Calculated properties

rhombohedral Br4 Ca3 Sn1 Te2 [R3m, No. 160] was studied in HSE06+D3, where its unit cell volume (hexagonal axes) equals 933.9 Å³ and its number of atoms in the cell equals 30. orthorhombic Mg1 Ni2 O3 [Immm, No. 71] was studied in r2SCAN+U, where its unit cell volume (12 atoms) equals 110.2 Å³ and its volume per atom equals 9.180 Å³. hexagonal Ag1 Sn2 [P6₃/mmc, No. 194] was studied in HSEsol, where its unit cell volume (Z = 2) equals 138.7 Å³. hexagonal Fe6 Ge1 Si3 Sn2 [P-6m2, No. 187] was studied in DFT-PBEsol, where its unit cell volume (Z = 1) equals 167.2 Å³ and its volume per atom equals 13.93 Å³. tetragonal P2 Si1 Sr1 [I-42d, No. 122] was studied in r2SCAN+rVV10, where its unit cell volume (16 atoms) equals 363.0 Å³ and its volume per atom equals 22.69 Å³. hexagonal Fe3 Si1 Ti2 [P6₃/mmc, No. 194] was studied in DFT-r2SCAN, where its unit cell volume equals 154.8 Å³ and its number of formula units Z equals 2. rhombohedral Al1 Co2 Fe2 [R-3m, No. 166] was studied in DFT-r2SCAN, where its unit cell volume (hexagonal axes) equals 174.1 Å³ and its number of formula units Z equals 3. orthorhombic In1 Ir1 Lu1 [Pnma, No. 62] was studied in DFT-r2SCAN, where its unit cell volume equals 245.2 Å³, its number of formula units Z equals 4 and its volume per atom equals 20.43 Å³. cubic Mg1 N4 Ti3 [Pm-3m, No. 221] was studied in DFT-r2SCAN, where its unit cell volume equals 75.84 Å³ and its number of atoms in the cell equals 8. Within DFT-r2SCAN, Li2Zn3Ga [P63/mmc] is found to have a unit cell volume (Z = 2) of 186.1 Å³ and a volume per atom of 15.51 Å³. hexagonal Au1 Ba1 Sn1 [P6₃/mmc, No. 194] was studied in HSEsol, where its unit cell volume (Z = 2) equals 187.7 Å³ and its volume per atom equals 31.29 Å³. Within revPBE, Cu2TeSe [P-6m2] is found to have a unit cell volume of 80.30 Å³ and a number of formula units Z of 1. Within SevenNet-l3i5 (machine-learned potential), Mg2ZnN2 [C2/m] is found to have a unit cell volume (20 atoms) of 277.1 Å³. Within DFT-PBE, orthorhombic Fe11 Mo1 Sm1 [Imm2, No. 44] is found to have a unit cell volume of 340.9 Å³, a number of atoms in the cell of 26 and a volume per atom of 13.11 Å³. MgGeSe2 [P-3m1] was studied in vdW-DF3-opt2, where its unit cell volume (4 atoms) equals 87.18 Å³ and its volume per atom equals 21.80 Å³. tetragonal O6 Pb1 Zn1 Zr2 [P4/mmm, No. 123] was studied in DFT-PBEsol, where its unit cell volume (10 atoms) equals 138.6 Å³. tetragonal Al2 Cu2 La1 [I4/mmm, No. 139] was studied in DFT-r2SCAN, where its unit cell volume (Z = 2) equals 186.4 Å³ and its volume per atom equals 18.64 Å³. Within DFT-r2SCAN, monoclinic K2 S5 Sn2 [C2/c, No. 15] is found to have a unit cell volume (36 atoms) of 969.8 Å³. trigonal Be2 Cs1 F5 [P31m, No. 157] was studied in DFT-PBE, where its unit cell volume (8 atoms) equals 130.4 Å³ and its volume per atom equals 16.30 Å³. Within DFT-r2SCAN, hexagonal La1 Pd3 Si2 [P6/mmm, No. 191] is found to have a unit cell volume of 106.5 Å³ and a number of atoms in the cell of 6. Within DFT-r2SCAN, trigonal Ga1 In1 Mo1 O6 [P321, No. 150] is found to have a unit cell volume (27 atoms) of 303.2 Å³. Within DFT-r2SCAN, antiferroelectric NaCN is found to have a unit cell volume of 94.38 Å³ and a number of formula units Z of 2. Within r2SCAN+rVV10, orthorhombic Cl1 O3 Pb1 V1 [Pca2₁, No. 29] is found to have a unit cell volume of 362.2 Å³ and a number of formula units Z of 4. Within DFT-HSE06, cubic Be1 Se4 Zn3 [P-43m, No. 215] is found to have a unit cell volume of 172.0 Å³ and a number of atoms in the cell of 8. Within r2SCAN+U, orthorhombic perovskite CaCoO₃ [Pnma, No. 62] is found to have a unit cell volume (20 atoms) of 215.6 Å³ and a volume per atom of 10.78 Å³. Heusler NbNi₂Sn was studied in DFT-r2SCAN, where its unit cell volume equals 232.5 Å³ and its number of atoms in the cell equals 16. monoclinic Ge2 La1 Mg6 [C2/m, No. 12] was studied in DFT-r2SCAN, where its unit cell volume (Z = 2) equals 406.1 Å³. orthorhombic Cd2 Hg1 Mg2 Te5 [Imm2, No. 44] was studied in DFT-PBEsol, where its unit cell volume equals 677.9 Å³ and its number of formula units Z equals 2. Cu2MnZr8(PO4)12 [P-1] was studied in r2SCAN+U, where its unit cell volume equals 1012 Å³ and its number of formula units Z equals 1. Within MACE-MPA-0 (machine-learned potential), tetragonal Sc3 Se1 [I-4, No. 82] is found to have a unit cell volume of 678.9 Å³ and a number of formula units Z of 8. Within DFT-r2SCAN, tetragonal Ag4 Pd5 [I4/mmm, No. 139] is found to have a unit cell volume (Z = 2) of 285.5 Å³ and a volume per atom of 15.86 Å³. tetragonal Ga1 Ge1 Mn1 [I4/mmm, No. 139] was studied in DFT-r2SCAN, where its unit cell volume (12 atoms) equals 190.0 Å³.